{"formula": "Bi₂OSe₂", "sg": "P4/nmm, no. 129", "case": "hole transport", "xc": "HSE06+SOC", "Seebeck coefficient at 900 K (doping 1e+18 per cm³) [μV/K]": -60, "Seebeck coefficient at 900 K (doping 1e+19 per cm³) [μV/K]": 189, "Seebeck coefficient at 900 K (doping 1e+20 per cm³) [μV/K]": 216, "Seebeck coefficient at 900 K (doping 1e+21 per cm³) [μV/K]": 109}
{"formula": "BaBi2Al2O7", "sg": "R32", "case": "+0.75% biaxial strain in the (0001) plane", "xc": "AM05", "energy relative to the unstrained cell [meV/atom]": 0.794, "mean in-plane stress, positive in tension [GPa]": 0.927}